Crystal	Symmetry	System	Method	Remark	Result
a-P0.7Lu0.3O2.2 in contact with GaN	-	-	dielectric-dependent PBE0	a learned potential made the glass	computed electronic band gap of the insulating layer 9.166 eV
NaScCl4	Pbcn	electrons	HSE06+SOC	The electrons are so heavy that they may hop rather than move in bands, which the calculation assumes	S at carrier concentration 1e+18 cm⁻³ and T = 300 K -759 μV K⁻¹; S at carrier concentration 1e+19 cm⁻³ and T = 300 K -560 μV K⁻¹; S at carrier concentration 1e+20 cm⁻³ and T = 300 K -362 μV K⁻¹; S at carrier concentration 1e+21 cm⁻³ and T = 300 K -165 μV K⁻¹
SrSe3	P-421m	-	B3LYP	-	50th-percentile optical transition energy 5.590 eV
CuHg2AlSe2S2	Fmm2	-	HISS	-	hole eff. mass (directional harmonic avg.) 0.330 m_e; energy relative to the composition-weighted average of CuHg2AlS4 and CuHg2AlSe4 in their I-42m forms 7.827 meV atom⁻¹
Fe3N	C2221	(110) surface, terminated by Fe over FeN	DFT-r2SCAN	-	electron work function 4.10 eV
a-Ge35Te44Se21 (at.%)	-	-	r²SCAN+rVV10	a learned potential made the glass; this method failed its lab check; its conductivities tend to be low	thermal conductivity (Allen-Feldman, 600 K) 0.140 W/m·K
RbSmO2	R-3m	n-type conduction	DFT-HSE06	-	S at carrier concentration 1e+18 cm⁻³ and T = 600 K -619 μV K⁻¹; S at carrier concentration 1e+19 cm⁻³ and T = 600 K -421 μV K⁻¹; S at carrier concentration 1e+20 cm⁻³ and T = 600 K -229 μV K⁻¹; S at carrier concentration 1e+21 cm⁻³ and T = 600 K -80 μV K⁻¹
CuTaVO6	P-1	P-1 order with 67% unlike pairs	LDA+U	not the ground state	largest local spin magnetic moment μ_spin 0.689 μ_B
GaGeI3	Cmcm	-	r²SCAN+SOC	-	valence-band spin-splitting energy 0.00 meV; valence-band spin-splitting coefficient α 0.00 eV Å; conduction-band spin splitting Δc 0.00 meV; coefficient α of the linear-in-k spin splitting in the conduction band 0.00 eV Å
IrB	P63/mmc	-	DFT-r2SCAN	-	unit cell dimension a 3.484 angstrom; length of lattice vector c 3.991 angstrom
SrGa2B2O7	Cmcm	holes	HSE06+SOC	-	S at carrier concentration 1e+18 cm⁻³ and T = 600 K 823 μV K⁻¹; S at carrier concentration 1e+19 cm⁻³ and T = 600 K 625 μV K⁻¹; S at carrier concentration 1e+20 cm⁻³ and T = 600 K 427 μV K⁻¹; S at carrier concentration 1e+21 cm⁻³ and T = 600 K 231 μV K⁻¹
monoclinic ZrO2	-	tungsten hopping between interstitial positions, charge state +6	DFT-r2SCAN	r2SCAN's barrier changed by -0.81 eV from the smaller supercell to the larger, so it may not be converged in the cell's size; The r2SCAN search in 96 sites also met a path whose top is at only about 2.0 eV	[1 0 1] migration barrier 2.24 eV; upper bound on the 3D migration barrier 2.90 eV
Ti2Ge5C7	R3m	-2.4% biaxial strain in the (0001) plane	DFT-PBEsol	doubtful	orientationally averaged electronic relative permittivity εr,∞ 11.16; n∞ (orientational average) 3.341
Cs2Fe4Sb3P	Amm2	-	PET-OMat-S (machine-learned potential)	-	Debye temperature from elastic constants 153.4 K
Y3InO6	R-3	-	r²SCAN+rVV10	-	elastic shear modulus 61 GPa; Young modulus 162 GPa
NOTT-400 (C16H8O10Sc2)	-	-	r²SCAN+rVV10	-	pressure coefficient of the band gap dE_g/dP 25.3 meV/GPa; computed band gap volume deformation potential -0.93 eV; computed hydrostatic deformation potential of the lowest direct gap (dE/d ln V) -0.97 eV; B 36.9 GPa